We ran r2SCAN on Ir3Ga2S2 (space group R-3m) and found that its calculated bandgap is 0.00 eV.